| Compound | Space group | Functional | Result |
|---|---|---|---|
| TaNbV3 | Cm | PET-MAD-S 1.6 (machine-learned potential) | unit-cell volume (10 atoms) 155.5 Å³ |
| K2Pa2O5F2 | I4/mmm | r2SCAN | unit-cell volume 412.5 Å³; number of atoms in the cell 22; volume per atom 18.75 Å³ |
| CePdAs2 | P4/nmm | PBEsol | unit-cell volume (Z = 2) 154.5 Å³ |
| Sr2HfTiO6 | P4/mmm | TPSS | unit-cell volume 131.3 Å³; number of atoms in the cell 10; volume per atom 13.13 Å³ |